Calculated properties

HSE06 predicts that K2S2O5 (P21/m) has a calculated lowest direct bandgap of 4.84 eV.